* La₂PbI₂ (space group P3̄m1), two-dimensional (2D) nanosheet, layer count 3: r2SCAN+D3(BJ) cleaving energy 0.2 J/m^2
* ordered Zr₀.₅Ti₀.₅S₂ (space group P2/m), two-dimensional (2D) nanosheet, 1 ML: BEEF-vdW cleaving energy 0.2 J/m^2